Simulation summary

According to r2SCAN, dicalcium lead tetraoxide (Pbam, No. 55) has a band gap pressure coefficient of 22.9 meV/GPa, a calculated bandgap volume deformation potential αV of -2.68 eV, a calculated rate of change of the minimum vertical gap with the natural logarithm of volume of -3.61 eV and a bulk modulus of elasticity of 117 GPa.
According to r2SCAN, SnCaF₆ (R3̄, No. 148) has a band gap pressure coefficient of 109 meV/GPa, a calculated bandgap volume deformation potential αV of -0.42 eV, a calculated rate of change of the minimum vertical gap with the natural logarithm of volume of -0.42 eV and a bulk modulus of elasticity of 3.8 GPa.